{"formula": "MoTcBr7", "sg": "R-3m, #166", "xc": "r²SCAN+rVV10", "net spin moment [μ_B/atom]": 0.00}
{"formula": "Ba2ZnSnS5", "sg": "Cmc21, #36", "xc": "r²SCAN+rVV10", "minimum zinc–sulfur bond distance d_min [Å]": 2.25, "minimum tin–sulfur bond distance d_min [Å]": 2.47, "minimum barium–sulfur bond distance d_min [Å]": 3.06}
{"formula": "Fe2Mo3O12", "sg": "R-3, #148", "xc": "r²SCAN+U", "mass density [g cm⁻³]": 3.38, "E_compound − E_competing phases [meV per atom]": -11}
{"formula": "Ca4GeN4", "sg": "P21/c, #14", "xc": "r²SCAN", "ΔH_f [eV per atom]": -0.99}